Simulation summary

r²SCAN predicts that the Sr-Ti-Pt-Ga compound Sr2TiPt4Ga3 (space group P-4m2) has a ρλ figure of merit along the worst transport axis of 96.9 ×10⁻¹⁶ Ω m². PET-OMat-S (machine-learned potential) predicts that the Mn-Pt-Ni compound Mn4Pt4Ni5 (space group I4/m) (remark: not the ground state) has an elastic stiffness constant C44 of 102.7 GPa, a maximum zone-centre phonon frequency ω_max of the modelled cell of 256.1 cm-1, a Poisson's ratio (Hill) of 0.304, a polycrystalline longitudinal sound velocity of 4.478 km/s, a transverse elastic wave velocity in the polycrystal of 2.375 km/s and a Debye temperature derived from elastic moduli of 334.5 K. r²SCAN predicts that Ti2FeCoNi2GaAl (space group Pmm2) (1 + 1 superlattice) (remark: doubtful: it includes the strain energy of another functional's geometry) has a formation enthalpy of -0.51 eV atom⁻¹. the RPA on a second structure type (on r2SCAN's orbitals) predicts that NaCaSb (space group Pnma) has a RPA total energy of the ZrBeSi-type polymorph relative to this structure of 11 meV per atom. r2SCAN+rVV10 gives the cesium cerium neptunium selenide Cs2CeNp2Se6 (space group C2/m) a distance to the convex hull of 7 meV per atom, an atomization energy per atom of 4.74 eV atom⁻¹, a volumetric mass density of 5.67 g/cm³ and a spin-orbit-corrected formation energy per atom of -1.803 eV atom⁻¹. r²SCAN predicts that the yttrium niobium germanide YNb2Ge2 (space group I4/mmm) has an ωp of 4.00 eV, a √⟨v_F²⟩ of 6.21 ×10⁵ m/s, a ρλ of 20.8 ×10⁻¹⁶ Ω m², a smallest principal plasma frequency of 2.41 eV, an ωp,max of 4.60 eV and a product of bulk resistivity and mean free path (ρ0λ) along the optimal axis of 16.8 ×10⁻¹⁶ Ω m². r²SCAN gives Er7Ni2Te2 (space group Imm2) an optical reflectivity R at 450 nm of 41 %, an optical reflectivity R at 550 nm of 41 %, an optical reflectivity R at 633 nm of 46 % and an optical reflectivity R at 650 nm of 47 %. r²SCAN gives the Sc-Ni-Ga compound ScNiGa (space group Pnma) a Vzz(Sc) of -1.35 ×10²¹ V/m², an EFG asymmetry (Sc) of 0.96, an absolute value of the nuclear quadrupole coupling constant of scandium of 7.19 MHz, a highest Sc NQR frequency of 1.39 MHz, a Vzz(Ni) of 4.68 ×10²¹ V/m² and an EFG asymmetry (Ni) of 0.66. WC gives AlAgSiTe2Se2 (space group P1) (remark: doubtful: it includes the strain energy of another functional's geometry) a total energy with respect to the C2 configuration with 100% unlike-atom pairs of 14.26 meV per atom. GGA-PBEsol predicts that GdVO4 (space group P4/nbm) (-1% uniaxial strain along [110]) has a ⟨ε⊥⟩ of 0.310 %. r²SCAN gives the Y-In-Sn compound Y2InSn (space group P2_1/m) a ρλ figure of merit along the worst transport axis of 48.9 ×10⁻¹⁶ Ω m². r²SCAN gives the cesium rubidium neptunium fluoride Cs3Rb2NpF9 (space group P-3m1) a formation enthalpy of -3.28 eV atom⁻¹.